[DD-RSH-CAM] Ba2CaBi2 [Cmc21, #36], Bi-site vacancy (VBi), 4a site at (0, 0.18, 0.74): (2+/+) charge transition level above the VBM = 0.58 eV, (2+/+) charge transition level below the CBM = 0.89 eV, (+/0) charge transition level above the VBM = 1.41 eV, (+/0) charge transition level below the CBM = 0.06 eV
[r2SCAN+rVV10 with HSE06 band edges] SnWO4(010) (Pnna)/AgAlTe2(101) (I-42d) heterostructure: valence band discontinuity ΔE_v (positive if higher in SnWO4) = -0.73 eV, conduction band discontinuity ΔE_c (positive if higher in SnWO4) = -0.92 eV
[r²SCAN] YMnNiC2 [I-4m2, #119]: average net Bader charge per Y atom = 1.77 e, average net Bader charge per Mn atom = 0.75 e, average net Bader charge per Ni atom = 0.23 e, average net Bader charge per C atom = -1.37 e
[phonons at Γ and the response to a field (r2SCAN+rVV10)] Ag2Al2Te3Se [C2, #5]: relative permittivity ε_r (static, AMSET input) = 9.2, effective polar-mode energy E_po = 29 meV
[r²SCAN] Li2(BH4)(NH2) [R-3, #148]: root mean square atomic displacement (H, ∥ c, 298 K) = 0.249 angstrom, root mean square atomic displacement (H, ⊥ c, 298 K) = 0.236 angstrom
[r2SCAN+rVV10] Sr2RhAs [P21/m]: ρ × λ (worst axis) = 644 ×10⁻¹⁶ Ω m²
[r²SCAN] Y2ScAu [Imm2, #44]: PDOS(E_F) of yttrium 4d orbitals per eV per atom of Y = 0.85, PDOS(E_F) of scandium 3d orbitals per eV per atom of Sc = 0.94, PDOS(E_F) of gold 5d orbitals per eV per atom of Au = 0.086
[rigid-ion Morse (force field)] Mg2GeO4 [P-3m1, #164]: polycrystalline shear modulus in the Voigt-Reuss-Hill approximation = 47.98 GPa, polycrystalline Young's modulus (Hill) = 125.4 GPa, C11 = 146.3 GPa, C12 = 79.88 GPa, C13 = 62.09 GPa, C33 = 308.1 GPa; vs expt.: Mg2GeO4 (spinel, Fd-3m): shear modulus = 110 GPa (single crystal, 298 K)
[HSE06] Bi3InS6 [P21/m, #11]: computed electronic band gap = 1.38 eV
[r²SCAN] La2IrPdAs2O2 [P-4m2, #115]: 450 nm reflectance = 34 %, 550 nm reflectance = 32 %, 633 nm reflectance = 22 %, 650 nm reflectance = 19 %
[r²SCAN] LaOBr [P4/nmm, #129], under 1.5 GPa: lowest zone-center optical phonon frequency (negative if imaginary) = 96.75 cm^-1
[r²SCAN] Ti3Ta3B4 [Amm2, #38]: magnetization M = 0.04 μ_B/atom
[HSE06] CsNaMoO4·2H2O (0 0 1) [P212121, #19], Na termination above O, from the bulk band edges: VBM depth below vacuum = 7.30 eV
[PBEsol] Ag2SnGeBr6 [R3, #146], [0001] axis strained uniaxially by -1.5%: computed electronic band gap = 1.87 eV
[r²SCAN] In2GaAlSb3As [P1] (remark: without LO-TO splitting): highest optical phonon frequency at Γ = 327 cm^-1
[r²SCAN] ZrRuTe [F-43m], at 300 K: cutoff frequency for 50% of the phonon heat transport = 90 cm^-1, cutoff frequency for 90% of the phonon heat transport = 161 cm^-1
[r²SCAN] In2Al4O9 [P-3c1]: magnetization M = 0.00 μ_B/atom
[r2SCAN+rVV10] BiGaTeO6 [P-31c]: shear elastic modulus = 70 GPa, elastic modulus (E) = 183 GPa
[r²SCAN] CsRbZrF6 [P-31c, #163]: V/N = 23.2 A^3/atom
[r²SCAN] B1 AgF (3 1 1), half a plane of F termination above Ag: directionally averaged tensile surface stress = 0.3 N/m
[r²SCAN] Y2HfN3 [Immm, #71]: plasma frequency ω_p = 5.3 eV, ⟨v_F²⟩^(1/2) = 0.91 ×10⁶ m/s, spin-summed Fermi-level DOS = 0.17 per eV per atom, total e–ph coupling constant = 0.40, electron–phonon transport coupling constant λ_tr = 0.47, energy below which phonons contribute 50% of the transport coupling constant λ_tr = 44 meV
[r²SCAN] Ca3Ag8Zn3 [Immm, #71]: V/N = 20.6 A^3/atom
[PBEsol] Fe6Pt2PdNi [P4mm, #99], Ru on the Fe site (RuFe) (site 1 of 6), 16.7% Ru-doped: a = 2.636 angstrom, cell parameter along the c axis = 18.08 angstrom, average distance from the impurity site to the 12 nearest atoms = 2.626 angstrom, relative change in mean atomic volume = 0.823 %
[r²SCAN] NaGdFeH6 [F-43m], 155Gd Mössbauer spectrum: isomer shift δ at the Gd site referred to a source embedded in SmPd3 = 0.48 mm/s, signed quadrupole coupling constant (QCC) of Gd = 0.00 mm/s
[r2SCAN+U] quadruple perovskite DyCu3Fe4O12 [Im-3]: total moment (4f moments not included) = 0.00 μB per formula unit
[HSE06] BaSrMnWO6 (1 1 1) [F-43m, #216], half a plane of Mn termination above BaO3, from the bulk band edges: conduction band minimum below the vacuum level = 0.72 eV
[r²SCAN] BaRhAl4Si2 [P4/mmm, #123]: electric field gradient (EFG) V_zz at barium nuclei = 4.67 ×10²¹ V/m², η of the EFG at Ba = 0.00, Ba quadrupolar coupling constant C_Q (absolute value) = 26.7 MHz, maximum barium nuclear quadrupole resonance (NQR) frequency = 13.3 MHz, electric field gradient (EFG) V_zz at rhodium nuclei = -4.15 ×10²¹ V/m², η of the EFG at Rh = 0.00
[r²SCAN] MnCr2S4 [C2/m, #12]: specific heat at constant volume at 298 K = 0.540 J/(g K)
[r2SCAN+rVV10] YMnPt6 [P4/mmm, #123], Cu on the Pt site (CuPt) (next to 4 Mn and 8 Pt), 1-in-24 replacement (remark: doubtful): net spin magnetisation per cell = 18.62 Bohr magnetons
[r²SCAN] perovskite-type LuRh3B (1 1 1), half a plane of B termination above LuRh3: change in distance of the outermost B atoms from the slab midplane on relaxation = -0.11 angstrom
[LDA] PbSi3Ge8 [P1, #1] (remark: doubtful: it includes the strain energy of another functional's geometry): enthalpy of mixing ΔH_mix from the Imm2 end members PbGe2 and SiGe2 = 19.00 meV atom⁻¹
[r²SCAN] Ni5Ga2Si [I4/mmm, #139]: imaginary part of the interband dielectric function at 0.5 eV = 51, imaginary part of the interband dielectric function at 0.75 eV = 54, imaginary part of the interband dielectric function at 1 eV = 61, imaginary part of the interband dielectric function at 1.25 eV = 44, imaginary part of the interband dielectric function at 1.5 eV = 28, imaginary part of the interband dielectric function at 2 eV = 17